At the r²SCAN+rVV10 level, melt-quenched amorphous Si23C31N27H19 (at.%, density 2.807 g/cm³) (remark: a learned potential made the glass) shows a modulus of elasticity of 249.637 GPa, an average CN of 3.474, a bond length averaged over all bonds of 1.675 angstrom, a formation energy per atom (E_form) of -0.339 eV/atom and a hydrostatic stress (compression positive) of 7.984 GPa.

At the r²SCAN+rVV10 level, amorphous C67B26Si7 at 3.052 g/cm³ (remark: a learned potential made the glass) shows a modulus of elasticity of 502.235 GPa, an average CN of 4.063, a bond length averaged over all bonds of 1.640 angstrom, a formation energy per atom (E_form) of 0.496 eV/atom and a hydrostatic stress (compression positive) of 14.140 GPa.

At the r²SCAN+rVV10 level, amorphous B44H28Si28 at 1.985 g/cm³ (remark: a learned potential made the glass) shows a modulus of elasticity of 102.120 GPa, an average CN of 5.233, a bond length averaged over all bonds of 1.945 angstrom, a formation energy per atom (E_form) of 0.114 eV/atom and a hydrostatic stress (compression positive) of 2.186 GPa.